Simulation summary

formula	symmetry	functional	result
VAgK<sub>2</sub>Se<sub>4</sub>	#70	PBE	density 3.80 g/cm³; cohesive energy 3.38 eV/atom
PdNiSc<sub>2</sub>P<sub>2</sub>	#31	r2SCAN	density 5.91 g/cm³; energy above competing phases 29 meV/atom; cohesive energy 5.21 eV/atom; states at Fermi level 0.034 per eV per atom
Ag<sub>3</sub>Na<sub>4</sub>Cl<sub>7</sub>	#139	r2SCAN+rVV10	density 3.71 g/cm³; energy above competing phases 4 meV/atom; cohesive energy 3.17 eV/atom
C<sub>2</sub>HO<sub>2</sub>NS<sub>2</sub>	#14	r2SCAN+D4	density 1.99 g/cm³; energy above competing phases 125 meV/atom